Calculated properties

formula  symmetry  method  result
Na2Li2Cl3Br  P4/mmm  BEEF-vdW  unit cell volume (8 atoms) 171.7 Å³
Sr3GeO  Imma  r2SCAN  unit cell volume (20 atoms) 514.5 Å³
MnCuTe2  P-3m1  PBE  unit cell volume (Z = 1) 87.87 Å³
SrInSnH  P3m1  PBEsol  unit cell volume 94.98 Å³; number of atoms in the cell 4